NbV3Mo2Si2 (space group Pmm2) / r2SCAN meta-GGA / crystal density: 7.303 g/cm3 / average nearest-neighbor distance ⟨d_NN⟩: 2.467 Å / lattice parameter along the a axis: 4.791 Å / lattice parameter b: 4.894 Å / c lattice constant: 4.789 Å / average distance between V and its 14 nearest neighbours: 2.803 Å